Simulation summary

[r2SCAN+rVV10] BaLaSb in I4/mmm: unit-cell volume (Z = 4) = 454.7 Å³, volume per atom = 37.89 Å³
[DFT-LDA] NiAs-type PtSn in P63/mmc: unit cell volume (4 atoms) = 78.20 Å³, volume per atom = 19.55 Å³
[DFT-LDA] Tl2SnTe3 in C2/m: unit cell volume (Z = 4) = 796.3 Å³
[MACE-MPA-0 (machine-learned potential)] Zr2InN in R3m: unit-cell volume (hexagonal axes) = 210.2 Å³, number of formula units Z = 3
[r2SCAN+rVV10] Cs₅AsS₄Br₂ in Amm2: volume of the unit cell (24 atoms) = 975.8 Å³, volume per atom = 40.66 Å³
[DFT (PBEsol)] Ga₃PN₂ in Cmc2₁: unit cell volume = 331.1 Å³, number of atoms in the cell = 24
[r2SCAN meta-GGA] La₂NiSnN in P2₁/m: unit cell volume (10 atoms) = 229.1 Å³
[PET-OMat-S (machine-learned potential)] FeCo₃S₈ in R3̄: cell volume (hexagonal axes, Z = 3) = 494.2 Å³
[MS-B86bl] Re₅Ga in Cmmm: volume of the unit cell = 174.2 Å³, number of atoms in the cell = 12, volume per atom = 14.51 Å³
[GFN1-xTB (tight binding)] Nb7Cr in I4/mmm: unit-cell volume (16 atoms) = 282.8 Å³
[r2SCAN+rVV10] Co₂RuSb₄ in P2₁/c: cell volume V = 1312 Å³, number of formula units Z = 10
[r2SCAN meta-GGA] NaV₂Se₄ in P2₁/m: cell volume (14 atoms) = 322.8 Å³